| Formula | Symmetry | Method | Result |
|---|---|---|---|
| Li₂Nb₃O₆ | P6₃/mcm | DFT (PBEsol) | unit cell volume 230.1 Å³; number of atoms in the cell 22 |
| beta-LiAl | Fd-3m | PET-OMat (a learned potential that was trained on PBE), at its own relaxed structure and not DFT's | unit cell volume (Z = 8) 254.7 Å³ |
| A-type Y₂O₃ | P3̄m1 | WC | unit cell volume 66.34 Å³; number of formula units Z 1 |
| Na₂Ta₂Se₃S | P3m1 | DFT-LDA | unit cell volume 148.4 Å³; number of formula units Z 1; volume per atom 18.55 Å³ |
| SnMo₂O₈ | P2₁/c | vdW-DF3-opt2 | unit cell volume (Z = 2) 269.3 Å³; volume per atom 12.24 Å³ |
| PdB₂SiO₆ | R3̄ | CHGNet 0.3.0 (machine-learned potential) | unit cell volume (hexagonal axes) 272.8 Å³; number of atoms in the cell 30 |
| CaNi₂P₂ | I4/mmm | PET-OMat-S (machine-learned potential) | unit cell volume 143.3 Å³; number of formula units Z 2 |
| Co₂FeGa | P4/mmm | BLYP | unit cell volume (Z = 1) 49.23 Å³; volume per atom 12.31 Å³ |
| TiV₃C₃ | R3m | DFT (PBEsol) | unit cell volume (hexagonal axes) 209.9 Å³; number of atoms in the cell 21 |
| TiFePd₂ | I4/mmm | DFT-LDA | unit cell volume 107.3 Å³; number of formula units Z 2; volume per atom 13.41 Å³ |
| CsKSb₃ | Fmmm | DFT (PBEsol) | unit cell volume (Z = 8) 1647 Å³ |
| RuIr₃Ni₂Si₃ | P3m1 | DFT (PBEsol) | unit cell volume (Z = 1) 126.6 Å³ |
| Ba₂FeInO₆ | Fm3̄m | r²SCAN+U | unit cell volume (40 atoms) 534.0 Å³ |
| Ta₇Co | Pm3̄ | mBEEF | unit cell volume (Z = 1) 133.3 Å³; volume per atom 16.66 Å³ |
| CuMgCrTe3 | P63mc | r²SCAN+rVV10 | unit cell volume 291.6 Å³; number of formula units Z 2 |
| AcAgBi₂ | P4/nmm | r²SCAN+rVV10 | unit cell volume (Z = 2) 240.0 Å³ |